{"compound": "TiAgZn4 intermetallic", "space_group": "P4/mmm", "method": "DFT (r2SCAN)", "volume [Å³/atom]": 15}
{"compound": "Al2In2N3Sb", "space_group": "Pm", "system": "+1.5% equibiaxial strain in (100)", "method": "DFT (PBEsol)", "volume [Å³/atom]": 17}